| Formula | Space group | Case | Functional | Remark | Result | experiment |
|---|---|---|---|---|---|---|
| PdGeTe4 | P2/m | - | vdW-DF-cx | - | lowest optical phonon at the zone centre (negative if imaginary) 66.62 cm⁻¹ | - |
| hexagonal InTi$_3$B$_4$ | No. 187 | - | r2SCAN meta-GGA | - | bulk modulus 184 GPa | - |
| rhombohedral Ga$_4$InP$_4$Sb | No. 160 | +4.5% shear strain between [11-20] and [1-100] | r2SCAN meta-GGA | - | lowest optical phonon at the zone centre (negative if imaginary) 39.17 cm⁻¹ | - |
| tetragonal Al$_5$Sc$_4$Ba | No. 123 | - | r2SCAN meta-GGA | - | plasma frequency 3.17 eV; rms Fermi velocity 3.83 ×10⁵ m/s; resistivity times mean free path 20.7 ×10⁻¹⁶ Ω m²; lowest plasma frequency 1.68 eV; highest plasma frequency 3.70 eV; resistivity times mean free path along best axis 15.5 ×10⁻¹⁶ Ω m² | - |
| trigonal In$_2$Cu$_3$Ag | No. 156 | - | PET-OMat-S (machine-learned potential) | - | elastic constant C11 98.54 GPa; elastic constant C12 111.1 GPa; elastic constant C13 14.82 GPa; elastic constant C33 185.1 GPa; elastic constant C44 22.50 GPa | - |
| orthorhombic In$_5$Pd$_6$Mg | No. 65 | - | r2SCAN meta-GGA | - | permittivity at 633 nm (ε1) -5.7; permittivity at 633 nm (ε2) 3.4 | - |
| ZnSb2F12 | P-1 | - | r²SCAN+rVV10 | - | electron mass (at 12° from the normal to the ac plane) 0.62 m_e; electron mass (at 6° from a) 0.68 m_e; electron mass (at 8° from the normal to the ab plane) 0.76 m_e | - |
| tetragonal SiS$_2$ | - | Al$_{Si}$ center | r²SCAN with HSE06 band edges | further charges may be stable | unpaired electrons (charge 0) 1; unpaired electrons (charge -1) 0.00 | - |
| alpha-W$_2$HfO$_8$ | - | O$_{i}$ center | r²SCAN with HSE06 band edges | - | transition level above valence band (+2/+1) 1.67 eV; transition level below conduction band (+2/+1) 3.77 eV; transition level above valence band (+1/0) 2.01 eV; transition level below conduction band (+1/0) 3.43 eV; transition level above valence band (0/-2) 2.76 eV; transition level below conduction band (0/-2) 2.68 eV | - |
| trigonal V$_2$AlNa$_3$O$_8$ | No. 164 | - | r2SCAN meta-GGA | - | electron mass (in the ab plane) 6.2 m_e; electron mass (along c) 9.9 m_e | - |
| La2YIn3Te6 | C2/m | - | SevenNet-0 (machine-learned potential) | - | energy of formation -1.06 eV/atom | - |
| tetragonal FeYSi | No. 129 | - | SevenNet-l3i5 (machine-learned potential) | - | volume 17.6 Å³/atom | - |
| M'-type TaLuO$_4$ | - | - | Boltzmann equation in r²SCAN | - | share of the lattice thermal conductivity that is tunnelling between modes at 300 K by the Boltzmann equation in r2SCAN 7.07 %; ratio of the best direction's lattice thermal conductivity to the worst's at 300 K by the Boltzmann equation in r2SCAN 2.05; lattice thermal conductivity in r2SCAN at 300 K in the worst direction 2.99 W/(m K); mean width of the phonons, as a share of their frequency, at 300 K by the Boltzmann equation in r2SCAN 2.28 %; mean lattice thermal conductivity at 300 K by the Boltzmann equation in r2SCAN 4.81 W/(m K) | - |
| tetragonal GaZn$_4$Rh$_5$ | No. 123 | - | r2SCAN meta-GGA | - | electrons per atom (filled shells, Rh 4d) 8.6; band centre from the Fermi level (filled shells, Rh 4d) -2.09 eV; electrons per atom (filled shells, Zn 3d) 10; band centre from the Fermi level (filled shells, Zn 3d) -6.74 eV; electrons per atom (filled shells, Ga 4s) 1.0; band centre from the Fermi level (filled shells, Ga 4s) -7.47 eV | - |
| trigonal V$_5$K$_3$O$_{14}$ | No. 157 | - | r2SCAN meta-GGA | - | shear modulus 20.9 GPa; Young's modulus 54.1 GPa; Poisson ratio 0.29; density 3.02 g/cm³; hydrostatic bulk modulus 26.8 GPa; universal anisotropy index 3.1 | - |
| tetragonal ZrLa$_3$ | No. 139 | - | r2SCAN meta-GGA | - | absorption of a small sphere in water (400 to 700 nm) 12 μm²/μm³; absorption of a small sphere in water (700 to 1350 nm) 3.0 μm²/μm³ | - |
| PuGa3 | P63/mmc | - | r2SCAN meta-GGA | - | states at the Fermi level 0.67 per eV per atom | - |
| AlF3 | Im-3 | - | r2SCAN meta-GGA | - | calculated least direct gap 8.95 eV | AlF3 (R-3c): band gap = 11.0 eV (approximate value) |
| trigonal Ag$_3$Au$_2$La$_4$ | No. 164 | - | r2SCAN meta-GGA | - | energy of formation -0.49 eV/atom | - |
| orthorhombic FeCm$_2$SbO$_7$ | No. 74 | - | r²SCAN+U | - | sizes of spin moments (with spin-orbit coupling, Fe) 4.03 μB; sizes of spin moments (with spin-orbit coupling, Cm) 6.12 μB | - |
| monoclinic RuLa$_2$CaC$_4$ | No. 12 | - | r2SCAN meta-GGA | - | calculated band gap 0.00 eV | - |
| monoclinic CdAg$_2$SiTe$_3$Se | No. 8 | - | r²SCAN + SOC | The undoped crystal's own electrons and holes change the coefficient by 10 μV/K or more up to 10¹⁸ per cm³ at 600 K and up to 10¹⁹ at 900 K, and the second set's often at heavier doping and lower temperature too. Those values hang on the gap, and on giving electrons and holes the same relaxation time. r2SCAN usually makes a gap too narrow. HSE06 gives these bands a gap of 1.01 eV | undoped Seebeck coefficient (best conducting, 300 K) -275 μV/K; undoped Seebeck coefficient (best conducting, 600 K) -172 μV/K; undoped Seebeck coefficient (best conducting, 900 K) -125 μV/K; undoped Seebeck coefficient (second, 300 K) -870 μV/K; undoped Seebeck coefficient (second, 600 K) -458 μV/K; undoped Seebeck coefficient (second, 900 K) -318 μV/K | - |
| bixbyite In2O3 | Ia-3 | Ru on In's site, site 8a at 0 0 0 | r²SCAN with HSE06 band edges | further charges may be stable | emission width at 300 K (hole capture at charge +1) 0.48 eV | - |
| rhombohedral AlPdO$_2$ | No. 166 | - | DFT (PBEsol) | - | lowest optical phonon at the zone centre (negative if imaginary) 174.4 cm⁻¹ | - |